Calculated properties

formula	space group	theory	result
YAuAl	Pnma	DFT-r2SCAN	volume of the conventional unit cell (12 atoms) 248.9 Å³
β-WB	Cmcm	DFT-r2SCAN	unit-cell volume (8 atoms) 82.80 Å³
Sr4CaCu	P4/mmm	PET-OMAD-S (machine-learned potential)	unit cell volume (Z = 1) 241.7 Å³; volume per atom 40.29 Å³
Ba₂Mg₃PbSb₃	P3̄m1, no. 164	DFT-r2SCAN	unit cell volume 602.5 Å³; number of atoms in the cell 18
Ru	Fm3̄m, no. 225	DFT-r2SCAN	unit cell volume 54.42 Å³; number of atoms in the cell 4
CrB-type ScSi	Cmcm	DFT-PBEsol	cell volume V 140.9 Å³; number of formula units Z 4
Ca₂YPt₄Ga₃	P4̄m2, no. 115	DFT-r2SCAN	unit-cell volume (10 atoms) 201.0 Å³
PbAl₂Si₂O₈	P3̄, no. 147	DFT-HSE06	unit cell volume (13 atoms) 181.1 Å³; volume per atom 13.93 Å³
MgO	Fm-3m	DFT-HSE06	cell volume (8 atoms) 74.16 Å³
Ca₇B₂	P31m, no. 157	DFT-r2SCAN	conventional cell volume (Z = 4) 1273 Å³; volume per atom 35.36 Å³
C14 HfAl₂	P6₃/mmc, no. 194	r2SCANh	cell volume V 204.8 Å³; number of formula units Z 4
NbFeAs	Pnma	DFT-r2SCAN	unit-cell volume 176.0 Å³; number of formula units Z 4
Ta2Nb7	C2/m	DFT-r2SCAN	unit cell volume 324.6 Å³; number of atoms in the cell 18
CuBi2ReO6	C2/m	BEEF-vdW	conventional cell volume 284.2 Å³; number of formula units Z 2; volume per atom 14.21 Å³
Ti₄CN₃	R3̄m, no. 166	GFN1-xTB (tight binding)	unit cell volume (hexagonal axes) 225.0 Å³; number of formula units Z 3
ordered AlAs₀.₅Sb₀.₅	R3m, no. 160	SevenNet-0 (machine-learned potential)	unit cell volume (hexagonal axes, 12 atoms) 319.1 Å³; volume per atom 26.60 Å³